formula	space group	case	functional	remark	result
RbTlAgF3	P21/m, No. 11	-	r2SCAN	-	enthalpy of formation -1.99 eV atom⁻¹
Nb2RhAu2	Immm, No. 71	(110)-oriented surface, 9.3 Å thick film	r2SCAN	-	work function Φ 4.80 eV
PbTiO3	C2/c	Ti on Pb's site	DD-RSH-CAM	-	(2+/+) level relative to the valence band maximum 2.95 eV; (2+/+) level's depth below the conduction band minimum 1.79 eV; (+/0) level relative to the valence band maximum 3.44 eV; (+/0) level's depth below the conduction band minimum 1.31 eV; (0/−) level relative to the valence band maximum 3.57 eV; (0/−) level's depth below the conduction band minimum 1.18 eV
AlInP2(001) [zincblende (100)] covered by TmTl(100)	-	-	r²SCAN+rVV10	this method failed a lab check: work of separation	work per unit area to separate the interface into two free surfaces 2.63 J m-2